First-principles data

Within r2SCAN, LaPdMnGe₂ in I-4m2 is found to have a lowest optical phonon at the zone centre (negative if imaginary) of 72.92 cm⁻¹.

Within PBEsol, In₅NP₂As₂ in R3m is found to have a lowest optical phonon at the zone centre (negative if imaginary) of 31.07 cm⁻¹.